At the r2SCAN level, Ta5Ga (space group Cmmm, #65) (remark: metallic, and in good metals electrons carry most of the heat) shows a B/G of 2.98, a longitudinal sound velocity of 4.26 km/s, a speed of sound (transverse waves) of 2.05 km/s, a Debye velocity of 2.31 km/s, a θD of 265 K and a glass limit of κ_lat of 0.69 W m-1 K-1.